DFT results

Crystal  Space group  Theory  Result
orthorhombic Ni3Pd  Fmmm  r2SCAN  cell volume V 187.9 Å³; number of atoms in the cell 16
orthorhombic HfCuAl  Cmcm  r2SCAN  cell volume V (24 atoms) 378.7 Å³
Nb2InC MAX phase  P63/mmc  r2SCAN  cell volume V 126.6 Å³; number of formula units Z 2
CaCu5-type YCu5  P6/mmm  PBEsol  cell volume V 86.40 Å³; number of formula units Z 1; volume per atom 14.40 Å³
Ba2SrPd4Sb3  P-4m2  r2SCAN+rVV10  cell volume V 253.1 Å³; number of formula units Z 1; volume per atom 25.31 Å³
monoclinic MgSnP2O8  C2/m  r2SCAN  cell volume V (Z = 2) 272.0 Å³
orthorhombic Mg2Cd2S2SeTe  Amm2  PBEsol  cell volume V 429.2 Å³; number of formula units Z 2
triclinic CaSb2Te4  P-1  r2SCAN+rVV10  cell volume V 931.6 Å³; number of atoms in the cell 28
rhombohedral Ni2CuIn4  R-3m  SevenNet-0 (machine-learned potential)  cell volume V (hexagonal axes, Z = 3) 399.3 Å³
tetragonal Y2Pt2O5  P4_2/m  r2SCAN  cell volume V (Z = 2) 227.2 Å³
antifluorite K2O  Fm-3m  PBE  cell volume V 272.9 Å³; number of atoms in the cell 12
SrCa2  I4/mmm  r2SCAN  cell volume V (Z = 2) 284.5 Å³; volume per atom 47.41 Å³
monoclinic HfZrTaN3  P2_1/m  PET-OMat-S (machine-learned potential)  cell volume V (12 atoms) 138.0 Å³
rhombohedral ordered Mg0.25Zn0.75O  R-3m  rVV10  cell volume V (hexagonal axes) 243.8 Å³; number of atoms in the cell 24; volume per atom 10.16 Å³
monoclinic Hf3Cd2HgGa6  C2/m  r2SCAN  cell volume V 431.0 Å³; number of formula units Z 2
monoclinic ordered Sn0.5Si0.25Ge0.25O2  Pm  SevenNet-l3i5+D3(BJ) (machine-learned potential)  cell volume V (12 atoms) 125.7 Å³; volume per atom 10.48 Å³